Calculated properties

Q: What does r2SCAN give for SrSi$_2$O$_2$N$_2$ (Cmc2$_1$)?
A: The unit cell volume is 345.8 Å³ and the number of formula units Z is 4.